Calculated properties

With HSE06 hybrid DFT, we obtain for orthorhombic copper hafnium tin sulfide (CuHfSnS3) in Pmma, no. 51 a computed band gap with SOC of 0.00 eV. Calculations on Ba2SnGeN in P21/m with HSE06 hybrid DFT yield a computed band gap with SOC of 0.00 eV.